DFT results

formula, space group, method, result
PbAm2Si2S8, Cc, r2SCAN, unit cell volume (52 atoms) 1240 Å³; volume per atom 23.85 Å³
Ni, I4/mmm, EAM (force field), cell volume (2 atoms) 22.32 Å³
CaAg6Si2, P4/mmm, r2SCAN, unit cell volume (9 atoms) 165.2 Å³
β-Ti3Au, Pm-3n, PBEsol, unit cell volume 128.1 Å³; number of formula units Z 2
Lu3GaO, Pm-3m, PBEsol, unit cell volume 92.39 Å³; number of atoms in the cell 5
In3Al2As5, R3m, GFN1-xTB (tight binding), unit cell volume (hexagonal axes) 747.2 Å³; number of formula units Z 3; volume per atom 24.91 Å³
Ga3AlBSb5, R3m, PET-MAD-S 1.6 (machine-learned potential), "volume of the conventional unit cell (hexagonal axes, Z = 3) 803.4 Å³"
Co11Ga24Al, I4/mmm, r2SCAN, unit cell volume (72 atoms) 1076 Å³; volume per atom 14.94 Å³
chalcopyrite LiGaSe2, -, r2SCAN, conventional cell volume (16 atoms) 373.6 Å³; volume per atom 23.35 Å³
YMoN3, Cmcm, r2SCAN, volume of the conventional unit cell 270.8 Å³; number of atoms in the cell 20
Si2ON2, Pnma, r2SCAN, unit cell volume 252.8 Å³; number of formula units Z 4; volume per atom 12.64 Å³
Sc2YAl3O9, Cmmm, PBE, unit cell volume (30 atoms) 298.3 Å³
KRb3BeP2, R3m, r²SCAN+D3(BJ)-ATM, cell volume V (hexagonal axes) 724.1 Å³; number of formula units Z 3
LiGdO2, Pnma, r2SCAN, unit cell volume 206.7 Å³; number of formula units Z 4
Ti3Fe2Al3, P4/mmm, PBE, volume of the conventional unit cell (8 atoms) 114.6 Å³
IrPdSi2, Pmc21, r2SCAN, unit-cell volume 116.4 Å³; number of atoms in the cell 8